Computed values

When barium platinum arsenide (BaPt2As) in I-42d, No. 122 is calculated with PET-OMat-S (machine-learned potential), the conventional cell volume is 457.4 Å³ and the number of atoms in the cell is 16.